Computed values

orthorhombic Ta3Nb2Si3C2 [Imm2, #44]; GGA-PBEsol; cell volume V: 286.2 Å³; number of atoms in the cell: 20
antifluorite K2Se [Fm-3m]; revPBE; cell volume V: 490.4 Å³; number of atoms in the cell: 12; volume per atom: 40.87 Å³
orthorhombic RuB4 [Pnnm, #58]; PET-OMAD-S (machine-learned potential); cell volume V: 80.97 Å³; number of atoms in the cell: 10
trigonal Sn2Pt2S7Se [P3m1, #156]; rev-vdW-DF2; cell volume V: 251.9 Å³; number of formula units Z: 1
trigonal La3Al2GaO9 [P-3m1, #164]; SevenNet-l3i5 (machine-learned potential); cell volume V (15 atoms): 170.4 Å³
monoclinic ThGe2O6 [C2/m, #12]; r²SCAN; cell volume V (Z = 2): 223.4 Å³
orthorhombic Rb5KO3 [Amm2, #38]; r²SCAN; cell volume V: 412.9 Å³; number of formula units Z: 2; volume per atom: 22.94 Å³
cubic Cr23C6 [Fm-3m, #225]; LAK; cell volume V: 1363 Å³; number of formula units Z: 4; volume per atom: 11.75 Å³
triclinic Ba2B10O17 [P-1, #2]; r²SCAN; cell volume V (Z = 2): 629.3 Å³
RhIn2 [I4/mcm]; GGA-PBEsol; cell volume V: 234.0 Å³; number of formula units Z: 4; volume per atom: 19.50 Å³
tetragonal La5GaSe4 [I4/m, #87]; PET-OMAD-S (machine-learned potential); cell volume V: 560.5 Å³; number of atoms in the cell: 20
Sn7Ge4Si [P3m1]; LDA; cell volume V: 347.5 Å³; number of atoms in the cell: 12
CuSe [Fm-3m]; PBE+D3(BJ); cell volume V (Z = 4): 129.9 Å³
tetragonal Ba2TiNbO6 [P4/mmm, #123]; GGA-PBE; cell volume V (10 atoms): 137.5 Å³
monoclinic SrP3 [C2/m, #12]; r²SCAN; cell volume V: 717.8 Å³; number of atoms in the cell: 32
orthorhombic C8H16CuIN2 [C2221, #20]; r2SCAN+rVV10; cell volume V: 1091 Å³; number of atoms in the cell: 112